Simulation summary

monoclinic YIn2GeTe4 (space group P2/m, #10) | r2SCAN+rVV10 | electronic density of states N(EF) with SO coupling: 0.37 per eV per atom
Cu3Co2AlO6 (space group P63/mcm) | r2SCAN+U | shear modulus: 78 GPa | Young's modulus E: 206 GPa
Mg4PdAu5 (space group C2/m) | DFT (r2SCAN) | 4d-projected electron count per Pd site in the occupied bands: 9.6 | occupied Pd 4d band centre relative to EF: -2.77 eV | 5d-projected electron count per Au site in the occupied bands: 9.8 | occupied Au 5d band centre relative to EF: -4.94 eV
triclinic magnesium vanadium oxide (MgV5O10) (space group P1, #1) | r2SCAN+U | distance to the convex hull: 91 meV/atom | density: 4.14 g/cc
RbPaPo3 (space group P63/mmc) | r2SCAN+rVV10 | Pa 6d partial density of states at the Fermi level per eV per Pa atom: 0.21 | Pa 5f partial density of states at the Fermi level per eV per Pa atom: 0.50 | Po 6p partial density of states at the Fermi level per eV per Po atom: 0.037
Cs2RuCl5Br (space group I4mm) | MS-PBEl | total magnetic moment per atom: 0.22 μB/atom
cubic rubidium calcium zinc fluoride (Rb2CaZnF6) (space group Fm-3m, #225) | DFT (r2SCAN) | distance to the convex hull: 0.0 meV/atom | cohesive energy Ec: 4.31 eV per atom | density: 4.16 g/cc
C6H4Cl2CuN2S (space group P21/m) | r2SCAN+rVV10 | averaged Cu self-IFC: 141 N/m | averaged C self-IFC: 784 N/m | averaged N self-IFC: 499 N/m | averaged H self-IFC: 231 N/m | averaged S self-IFC: 395 N/m | averaged Cl self-IFC: 67 N/m